Crystal & Symmetry & Theory & Result \\
\hline
CoTh5Se4 & I4/m & r²SCAN & cell volume V 524.4 Å³; number of atoms in the cell 20 \\
WAu7 & Fm-3m & PET-OMat-S (machine-learned potential) & unit cell volume 567.4 Å³; number of atoms in the cell 32 \\
Pt3In & P63/mmc & r²SCAN+rVV10 & cell volume 128.5 Å³; number of formula units Z 2; volume per atom 16.06 Å³ \\
AlSiS & R-3m & r²SCAN+rVV10 & volume of the unit cell (hexagonal axes, 18 atoms) 385.7 Å³ \\